First-principles data

Formula; Symmetry; Method; Result
Fe3As; Pm-3n; revTPSS; "cell volume V 94.79 Å³; number of formula units Z 2; volume per atom 11.85 Å³"
BaCu; P63/mmc; r²SCAN; cell volume V (8 atoms) 286.3 Å³
cubic ZrO2; Fm-3m; r²SCAN; "volume of the conventional unit cell 132.0 Å³; number of atoms in the cell 12"
VCo5Cu2; I4/mmm; SevenNet-0 (machine-learned potential); "volume of the unit cell (Z = 2) 181.3 Å³; volume per atom 11.33 Å³"